Simulation summary

Ni₈GeSi₂ in Immm, no. 71 was studied in PBEsol+DMFT at 600 K with a fixed double counting, paramagnetic, where its band gap of the paramagnetic state from DMFT equals 0.0 eV, its DMFT mass renormalization equals 1.35, its linear specific-heat coefficient γ (DMFT, per f.u.) equals 14.6 mJ/(mol K²), its highest DMFT-calculated instantaneous local moment along the quantization axis equals 0.99 μ_B and its max. long-lived local moment mz (DMFT, PM phase) equals 0.07 μ_B.